formula, symmetry, case, functional, result
tetragonal Ir2FeHf3, No. 123, at the lattice parameters of Hf3FeCo2, PBEsol+DMFT, electronic specific heat coefficient 17.796 mJ/(mol K²)
tetragonal Zn3Ti2Zr, No. 123, -, r2SCAN, E_above_hull 26 meV per atom; cohesive energy 3.50 eV per atom; density of states at the Fermi level 0.22 per eV per atom; bare electronic specific heat coefficient γ 3.12 mJ/(mol K²); density ρ 6.52 g/cm^3
TiVO4, I41md, -, PBEsol+DMFT, electronic specific heat coefficient 42.222 mJ/(mol K²)
tetragonal WTa8, No. 139, -, r2SCAN, E_above_hull 12 meV per atom; cohesive energy 7.98 eV per atom; density of states at the Fermi level 1.09 per eV per atom; bare electronic specific heat coefficient γ 23.13 mJ/(mol K²); density ρ 16.94 g/cm^3; formation energy per atom including spin-orbit coupling -0.021 eV per atom